Simulation summary

- orthorhombic CuPtZr4 (Cmmm): r²SCAN DOS at EF with SOC 0.76 per eV per atom, cohesive energy with SOC 5.68 eV atom⁻¹
- monoclinic KNO2 (Cm): r²SCAN low-frequency dielectric constant 4.3; vs lab value: KNO2 (phase not stated): static permittivity = 25 (305 K)
- Sr2AgSn6 (Amm2): r²SCAN shear modulus μ 25.3 GPa, modulus of elasticity 63.3 GPa, Poisson's ratio 0.25, ρ_calc 6.24 g cm⁻³, K 42.5 GPa, A^U 0.17
- monoclinic RuAgCsCl6 (C2): HSE calculated direct band gap 1.58 eV
- orthorhombic SnNiMn (Cmcm): r²SCAN calculated band-gap energy 0.00 eV
- YFe12B6 (R-3m): r²SCAN yttrium site moment -0.20 μ_B, boron site moment -0.19 μ_B
- monoclinic NiZr2P (P21/m): r²SCAN electronic density of states at the Fermi level N(EF) 0.59 per eV per atom
- tetragonal VMg2O4 (I41/amd): r2SCAN+U density-of-states mass of conduction electrons 5.8 m_e, effective density of states at the conduction band edge at room temperature 3.5e+20 cm^-3, energy separation to the next conduction band of the same spin 0.00 eV, energy separation to the opposite-spin conduction band minimum 0.88 eV, hole effective mass mh* 4.2 m_e, density of states effective mass of holes 3.7 m_e
- monoclinic Pt8YSb2 (C2/m): r²SCAN unscreened plasma energy of the conduction electrons 3.33 eV, minimum Drude plasma frequency over polarization directions 2.42 eV, Q_LSP (−ε′/ε″) at 633 nm 0.14, absorptance averaged over the solar spectrum in the opaque limit 39 %, T_vis of a 10 nm film 25 %, hyperbolic spectral bandwidth Δ(ħω) 0.00 eV
- Y2In2Te (R-3m): r²SCAN mean atomic volume 30.7 Å^3/atom
- monoclinic BiAg5O5 (C2/m): SevenNet-0 (machine-learned potential) formation enthalpy -0.36 eV atom⁻¹
- monoclinic Te2O5 (102) surface (P21), O (out of TeO) termination above Te (out of TeO), O (out of 3 O), O (out of TeO), Te (out of TeO), 2 O (out of 3 O), O (out of TeO), Te (out of TeO) and 3 O: r²SCAN outward displacement of the outermost O atoms relative to the slab centre -0.09 angstrom
- NaFeO3 (R-3): SOGGA net magnetization 0.00 μB per atom
- Sr2GaSiP (P21/m), Si on P's site: r2SCAN+rVV10 with HSE06 band edges (remark: further charges may be stable) (+/0) defect level above the top of the valence band 0.21 eV, (+/0) defect level below the bottom of the conduction band 0.23 eV
- tetragonal YbCs2Br4 (I4/mmm): PET-OMat-S (machine-learned potential) GH 3.84 GPa, modulus of elasticity (Hill average) 10.52 GPa, stiffness matrix element C11 31.51 GPa, stiffness matrix element C12 7.67 GPa, stiffness matrix element C13 5.11 GPa, stiffness matrix element C33 23.36 GPa
- triclinic HgLiNa2F6 (P1): r²SCAN mean atomic volume 13.0 Å^3/atom
- V5Al (Cmmm): r²SCAN minimum optical phonon frequency ω_min at the Γ point (imaginary modes negative) 151.0 1/cm
- orthorhombic Ag2CaGeS4 (100) surface (I222), slab thickness = 13.5 Å: GGA-PBEsol surface EA 4.54 eV
- BaZnTe2O7 (Ama2), C on O's site, site 4b at 0.25 0.48 0.97: r2SCAN with HSE06 band edges (remark: further charges may be stable) unpaired electron count at charge +4 0.00, unpaired electron count at charge +3 1, unpaired electron count at charge +2 0.00, unpaired electron count at charge 0 0.00
- Pt4HgZn3 (P4/mmm), (001) surface: r²SCAN E_surf 1.07 J/m²
- Sr(OH)Cl (P63mc): r²SCAN (remark: signs depend on the cell's orientation) purely electronic Pockels coefficient r33 -0.73 pm/V, purely electronic Pockels coefficient r13 -0.12 pm/V, purely electronic Pockels coefficient r51 -0.12 pm/V
- tetragonal AlIr2TaLa (I-4m2): r²SCAN DOS at EF with SOC 0.93 per eV per atom, cohesive energy with SOC 6.38 eV atom⁻¹
- monoclinic GaIr2Ca2Ge3 (Cm): r²SCAN (remark: metallic, and in good metals electrons carry most of the heat) ratio of bulk modulus to shear modulus 1.84, speed of sound (longitudinal) 3.95 km/s, shear-wave speed cs 2.22 km/s, mean sound speed 2.47 km/s, Debye temp. 276 K, minimum lattice thermal conductivity κ_min 0.66 W/m·K
- SrMg9In3 (C2/m): r²SCAN worst-axis ρ0λ 22.3 ×10⁻¹⁶ Ω m²
- rhombohedral LiTi2As3O12 (R-3c): r²SCAN formation enthalpy -2.10 eV atom⁻¹
- rhombohedral FeTi3V2P6O24 (R3): r2SCAN+U elastic constant C11 232 GPa, elastic constant C12 107 GPa, elastic constant C13 90.5 GPa, elastic constant C33 178 GPa, elastic constant C44 63.3 GPa, elastic constant C14 -0.1 GPa
- tetragonal FeLiP (P4/nmm): r²SCAN mean atomic volume 14.0 Å^3/atom
- monoclinic C4H8CaO10P2 (P2/c): r2SCAN+rVV10 Bader volume averaged over Ca sites 11.8 Å3, Bader volume averaged over H sites 3.6 Å3, Bader volume averaged over C sites 7.8 Å3, Bader volume averaged over P sites 3.4 Å3, Bader volume averaged over O sites 16.5 Å3
- Rb2K2BeP2 (R-3m): HSE calculated band-gap energy 1.69 eV
- monoclinic ordered Ta0.5Nb0.5Pt (C2/m), biaxial ε∥ = +1.6%, (001) plane: r²SCAN minimum optical phonon frequency ω_min at the Γ point (imaginary modes negative) 57.90 1/cm
- YAu2Al4 (Pnma): r²SCAN average Bader charge of Y 1.57 e, average Bader charge of Au -3.58 e, average Bader charge of Al 1.40 e
- triclinic AgBaF5 (010) surface (P-1), slab thickness = 13.5 Å: HISS surface IP 10.26 eV